DFT results

- In2MoS2 [P3m1]: GGA-PBEsol net moment 0.00 μB/formula unit
- Fe10CoPt [P-1]: GGA-PBEsol (remark: another spin order may be lower) magnetic moment per formula unit 27.53 μB
- Zr3Ga5 [Cmcm]: r²SCAN total spin moment 0.00 μB per formula unit
- RuPtPdCu [F-43m]: GGA-PBEsol (remark: another spin order may be lower) total spin moment 1.91 μB/formula unit
- SrRuFeO6 [P-31m]: rev-vdW-DF2 (remark: not the ground state) magnetic moment 2.83 μB per formula unit
- Mo4CrSi3 [I4/mcm]: r²SCAN total magnetic moment 0.00 μB per formula unit
- Ca6ZrSe8 [Fm-3m]: r²SCAN+rVV10 net moment per formula unit 0.00 μB
- L10 NiPt: GGA-PBE net magnetic moment 1.08 μB per formula unit
- BaSr4S5 [Immm]: r²SCANh magnetic moment 0.00 μB per formula unit
- BaVNiAs2 [I-4m2]: TM (remark: another spin order may be lower) net magnetic moment 1.05 μB per formula unit
- HfFeAs [P-62m]: r²SCAN (remark: not the ground state) total magnetic moment per formula unit 1.51 μB
- Sr2AlAsO6 [Fm-3m]: r²SCAN total magnetic moment per formula unit 0.00 μB
- CoAg [P-6m2]: GGA-PBEsol (remark: doubtful; another spin order may be lower) net magnetic moment 1.79 μB per formula unit
- Co3NiGe2 [Pm]: vdW-DF-cx (remark: another spin order may be lower) total spin moment per formula unit 1.11 μB
- Nb3Co8Zn [P3m1]: r²SCAN (remark: another spin order may be lower) total spin moment per formula unit 10.66 μB
- Sr2TiVO6 [P4/mmm]: r²SCAN+U magnetic moment per formula unit 0.00 μB
- ScNiAl [Cmcm]: r²SCAN magnetic moment per formula unit 0.00 μB
- HfRhIrIn [F-43m]: r²SCAN magnetic moment 0.42 μB/formula unit
- BaVS3 [P63/mmc]: r²SCAN+D3(BJ)-ATM total magnetization per formula unit 0.88 μB
- AuI [P42/ncm]: r²SCAN+rVV10 magnetic moment 0.00 μB per formula unit
- RbY3S4 [R-3m]: r²SCAN+rVV10 magnetic moment per formula unit 0.00 μB
- MnNi2Al3 [P4/mmm]: GGA-PBEsol magnetic moment 0.00 μB/formula unit
- AgCuCdSiS4 [I-4]: HSE06+D3 magnetic moment 0.00 μB per formula unit
- RuCo5 [P2/m]: GGA-PBE (remark: another spin order may be lower) magnetic moment 8.82 μB per formula unit